With HSEsol, we obtain for CsCuS4TiZn (Pc) a magnetic moment per formula unit of 0.00 μB. With r2SCAN, we obtain for CrB-type RuTh a magnetic moment per formula unit of 0.00 μB.